r2SCAN + spin-orbit coupling predicts that holes in orthorhombic perovskite strontium zirconium oxide (Pnma) has a Seebeck coefficient at 900 K (doping 1e+18 per cm³) of 903 μV/K, a Seebeck coefficient at 900 K (doping 1e+19 per cm³) of 705 μV/K, a Seebeck coefficient at 900 K (doping 1e+20 per cm³) of 507 μV/K and a Seebeck coefficient at 900 K (doping 1e+21 per cm³) of 309 μV/K.
HSE06 + spin-orbit coupling gives conduction-band electrons in orthorhombic Ba2BiVO6 (Cmc21) a Seebeck coefficient at 900 K (doping 1e+18 per cm³) of -678 μV/K, a Seebeck coefficient at 900 K (doping 1e+19 per cm³) of -480 μV/K, a Seebeck coefficient at 900 K (doping 1e+20 per cm³) of -281 μV/K and a Seebeck coefficient at 900 K (doping 1e+21 per cm³) of -77 μV/K.
r2SCAN + spin-orbit coupling predicts that holes in cubic Ta3Sb (Pm-3n) (remark: The undoped crystal's own electrons and holes change the coefficient by 10 μV/K or more up to 10²¹ per cm³ at 300 K, up to 10²¹ at 600 K and up to 10²¹ at 900 K, and the second set's often at heavier doping and lower temperature too. Those values hang on the overlap, and on giving electrons and holes the same relaxation time. HSE06 gives these bands no gap) has a Seebeck coefficient at 900 K (doping 1e+18 per cm³) of 14 μV/K, a Seebeck coefficient at 900 K (doping 1e+19 per cm³) of 15 μV/K, a Seebeck coefficient at 900 K (doping 1e+20 per cm³) of 18 μV/K and a Seebeck coefficient at 900 K (doping 1e+21 per cm³) of 45 μV/K.
HSE06 + spin-orbit coupling gives conduction-band electrons in 1T-platinum(IV) selenide (P-3m1) a Seebeck coefficient at 900 K (doping 1e+18 per cm³) of -107 μV/K, a Seebeck coefficient at 900 K (doping 1e+19 per cm³) of -118 μV/K, a Seebeck coefficient at 900 K (doping 1e+20 per cm³) of -193 μV/K and a Seebeck coefficient at 900 K (doping 1e+21 per cm³) of -163 μV/K.
r2SCAN + spin-orbit coupling gives conduction-band electrons in hexagonal KSnAs (P63mc) (remark: The undoped crystal's own electrons and holes change the coefficient by 10 μV/K or more up to 10¹⁸ per cm³ at 900 K, and the second set's often at heavier doping and lower temperature too. Those values hang on the gap, and on giving electrons and holes the same relaxation time. r2SCAN usually makes a gap too narrow. HSE06 gives these bands a gap of 0.87 eV) a Seebeck coefficient at 900 K (doping 1e+18 per cm³) of -476 μV/K, a Seebeck coefficient at 900 K (doping 1e+19 per cm³) of -402 μV/K, a Seebeck coefficient at 900 K (doping 1e+20 per cm³) of -250 μV/K and a Seebeck coefficient at 900 K (doping 1e+21 per cm³) of -113 μV/K.
r2SCAN + spin-orbit coupling gives holes in rocksalt neodymium mononitride (remark: The undoped crystal's own electrons and holes change the coefficient by 10 μV/K or more up to 10¹⁹ per cm³ at 300 K, up to 10²⁰ at 600 K and up to 10²⁰ at 900 K, and the second set's often at heavier doping and lower temperature too. Those values, of which some even have their sign reversed, hang on the gap, and on giving electrons and holes the same relaxation time. r2SCAN usually makes a gap too narrow. In the DFT code and without spin-orbit coupling, HSE06 gives these bands a gap of 0.58 eV) a Seebeck coefficient at 900 K (doping 1e+18 per cm³) of -32 μV/K, a Seebeck coefficient at 900 K (doping 1e+19 per cm³) of -16 μV/K, a Seebeck coefficient at 900 K (doping 1e+20 per cm³) of 138 μV/K and a Seebeck coefficient at 900 K (doping 1e+21 per cm³) of 177 μV/K.
HSE06 + spin-orbit coupling predicts that electrons in CuPtGaO4 (Imma) has a Seebeck coefficient at 900 K (doping 1e+18 per cm³) of -622 μV/K, a Seebeck coefficient at 900 K (doping 1e+19 per cm³) of -427 μV/K, a Seebeck coefficient at 900 K (doping 1e+20 per cm³) of -250 μV/K and a Seebeck coefficient at 900 K (doping 1e+21 per cm³) of -137 μV/K.
r2SCAN + spin-orbit coupling predicts that conduction-band electrons in 2H-tungsten disulphide (remark: The undoped crystal's own electrons and holes change the coefficient by 10 μV/K or more up to 10¹⁸ per cm³ at 900 K, and the second set's often at heavier doping and lower temperature too. Those values hang on the gap, and on giving electrons and holes the same relaxation time. r2SCAN usually makes a gap too narrow. HSE06 gives these bands a gap of 1.60 eV) has a Seebeck coefficient at 900 K (doping 1e+18 per cm³) of -743 μV/K, a Seebeck coefficient at 900 K (doping 1e+19 per cm³) of -568 μV/K, a Seebeck coefficient at 900 K (doping 1e+20 per cm³) of -371 μV/K and a Seebeck coefficient at 900 K (doping 1e+21 per cm³) of -180 μV/K.
r2SCAN + spin-orbit coupling predicts that holes in orthorhombic BaZnOS (barium zinc oxysulfide) (Cmcm) has a Seebeck coefficient at 900 K (doping 1e+18 per cm³) of 654 μV/K, a Seebeck coefficient at 900 K (doping 1e+19 per cm³) of 456 μV/K, a Seebeck coefficient at 900 K (doping 1e+20 per cm³) of 264 μV/K and a Seebeck coefficient at 900 K (doping 1e+21 per cm³) of 116 μV/K.
HSE06 + spin-orbit coupling gives holes in antiperovskite Rb3OBr a Seebeck coefficient at 900 K (doping 1e+18 per cm³) of 846 μV/K, a Seebeck coefficient at 900 K (doping 1e+19 per cm³) of 648 μV/K, a Seebeck coefficient at 900 K (doping 1e+20 per cm³) of 450 μV/K and a Seebeck coefficient at 900 K (doping 1e+21 per cm³) of 253 μV/K.
HSE06 + spin-orbit coupling gives holes in orthorhombic Sr5Sn2P6 (Pbam) a Seebeck coefficient at 900 K (doping 1e+18 per cm³) of 603 μV/K, a Seebeck coefficient at 900 K (doping 1e+19 per cm³) of 458 μV/K, a Seebeck coefficient at 900 K (doping 1e+20 per cm³) of 262 μV/K and a Seebeck coefficient at 900 K (doping 1e+21 per cm³) of 83 μV/K.
HSE06 + spin-orbit coupling predicts that conduction-band electrons in triclinic C8H8O4Zn (P-1) has a Seebeck coefficient at 900 K (doping 1e+18 per cm³) of -655 μV/K, a Seebeck coefficient at 900 K (doping 1e+19 per cm³) of -456 μV/K, a Seebeck coefficient at 900 K (doping 1e+20 per cm³) of -259 μV/K and a Seebeck coefficient at 900 K (doping 1e+21 per cm³) of -67 μV/K.
HSE06 + spin-orbit coupling gives conduction-band electrons in orthorhombic lutetium orthoaluminate a Seebeck coefficient at 900 K (doping 1e+18 per cm³) of -568 μV/K, a Seebeck coefficient at 900 K (doping 1e+19 per cm³) of -373 μV/K, a Seebeck coefficient at 900 K (doping 1e+20 per cm³) of -202 μV/K and a Seebeck coefficient at 900 K (doping 1e+21 per cm³) of -115 μV/K.
r2SCAN + spin-orbit coupling gives holes in LiN3 (C2/m) a Seebeck coefficient at 900 K (doping 1e+18 per cm³) of 823 μV/K, a Seebeck coefficient at 900 K (doping 1e+19 per cm³) of 625 μV/K, a Seebeck coefficient at 900 K (doping 1e+20 per cm³) of 428 μV/K and a Seebeck coefficient at 900 K (doping 1e+21 per cm³) of 243 μV/K.
r2SCAN + spin-orbit coupling gives electrons in CuBSeS (I212121) a Seebeck coefficient at 900 K (doping 1e+18 per cm³) of -630 μV/K, a Seebeck coefficient at 900 K (doping 1e+19 per cm³) of -432 μV/K, a Seebeck coefficient at 900 K (doping 1e+20 per cm³) of -240 μV/K and a Seebeck coefficient at 900 K (doping 1e+21 per cm³) of -90 μV/K.
r2SCAN + spin-orbit coupling predicts that electrons in La3Zn2Sb3O14 (R-3m) has a Seebeck coefficient at 900 K (doping 1e+18 per cm³) of -515 μV/K, a Seebeck coefficient at 900 K (doping 1e+19 per cm³) of -319 μV/K and a Seebeck coefficient at 900 K (doping 1e+20 per cm³) of -142 μV/K.
r2SCAN + spin-orbit coupling predicts that holes in rhombohedral Mg3WO6 (R-3) (remark: The holes are so heavy that they may hop rather than move in bands, which the calculation assumes) has a Seebeck coefficient at 900 K (doping 1e+18 per cm³) of 845 μV/K, a Seebeck coefficient at 900 K (doping 1e+19 per cm³) of 647 μV/K, a Seebeck coefficient at 900 K (doping 1e+20 per cm³) of 448 μV/K and a Seebeck coefficient at 900 K (doping 1e+21 per cm³) of 249 μV/K.
HSE06 + spin-orbit coupling gives conduction-band electrons in MgAgAs-type LuNiSb a Seebeck coefficient at 900 K (doping 1e+18 per cm³) of 10 μV/K, a Seebeck coefficient at 900 K (doping 1e+19 per cm³) of -68 μV/K, a Seebeck coefficient at 900 K (doping 1e+20 per cm³) of -270 μV/K and a Seebeck coefficient at 900 K (doping 1e+21 per cm³) of -122 μV/K.
r2SCAN + spin-orbit coupling gives holes in monoclinic SrAl2O4 (strontium monoaluminate) (C2) (remark: The holes are so heavy that they may hop rather than move in bands, which the calculation assumes) a Seebeck coefficient at 900 K (doping 1e+18 per cm³) of 881 μV/K, a Seebeck coefficient at 900 K (doping 1e+19 per cm³) of 682 μV/K, a Seebeck coefficient at 900 K (doping 1e+20 per cm³) of 484 μV/K and a Seebeck coefficient at 900 K (doping 1e+21 per cm³) of 286 μV/K.
r2SCAN + spin-orbit coupling gives conduction-band electrons in monoclinic SnC2O4 (stannous oxalate) (C2/c) (remark: The electrons are so heavy that they may hop rather than move in bands, which the calculation assumes) a Seebeck coefficient at 900 K (doping 1e+18 per cm³) of -829 μV/K, a Seebeck coefficient at 900 K (doping 1e+19 per cm³) of -630 μV/K, a Seebeck coefficient at 900 K (doping 1e+20 per cm³) of -432 μV/K and a Seebeck coefficient at 900 K (doping 1e+21 per cm³) of -232 μV/K.
r2SCAN + spin-orbit coupling predicts that conduction-band electrons in elpasolite Cs2NaErCl6 has a Seebeck coefficient at 900 K (doping 1e+18 per cm³) of -770 μV/K, a Seebeck coefficient at 900 K (doping 1e+19 per cm³) of -572 μV/K, a Seebeck coefficient at 900 K (doping 1e+20 per cm³) of -375 μV/K and a Seebeck coefficient at 900 K (doping 1e+21 per cm³) of -185 μV/K.
r2SCAN + spin-orbit coupling gives electrons in WMoS4 (Cmm2) (remark: The undoped crystal's own electrons and holes change the coefficient by 10 μV/K or more up to 10¹⁸ per cm³ at 900 K, and the second set's often at heavier doping and lower temperature too. Those values hang on the gap, and on giving electrons and holes the same relaxation time. r2SCAN usually makes a gap too narrow. HSE06 gives these bands a gap of 1.49 eV) a Seebeck coefficient at 900 K (doping 1e+18 per cm³) of -685 μV/K, a Seebeck coefficient at 900 K (doping 1e+19 per cm³) of -554 μV/K, a Seebeck coefficient at 900 K (doping 1e+20 per cm³) of -359 μV/K and a Seebeck coefficient at 900 K (doping 1e+21 per cm³) of -176 μV/K.
r2SCAN + spin-orbit coupling predicts that conduction-band electrons in triclinic LuMoO4Cl (P-1) has a Seebeck coefficient at 900 K (doping 1e+18 per cm³) of -740 μV/K, a Seebeck coefficient at 900 K (doping 1e+19 per cm³) of -542 μV/K, a Seebeck coefficient at 900 K (doping 1e+20 per cm³) of -345 μV/K and a Seebeck coefficient at 900 K (doping 1e+21 per cm³) of -164 μV/K.
r2SCAN + spin-orbit coupling gives holes in Zr6O11 (Pmm2) (remark: The undoped crystal's own electrons and holes change the coefficient by 10 μV/K or more up to 10¹⁸ per cm³ at 600 K and up to 10¹⁹ at 900 K, and the second set's often at heavier doping and lower temperature too. Those values hang on the gap, and on giving electrons and holes the same relaxation time. r2SCAN usually makes a gap too narrow. HSE06 gives these bands a gap of 1.15 eV) a Seebeck coefficient at 900 K (doping 1e+18 per cm³) of 35 μV/K, a Seebeck coefficient at 900 K (doping 1e+19 per cm³) of 292 μV/K, a Seebeck coefficient at 900 K (doping 1e+20 per cm³) of 283 μV/K and a Seebeck coefficient at 900 K (doping 1e+21 per cm³) of 124 μV/K.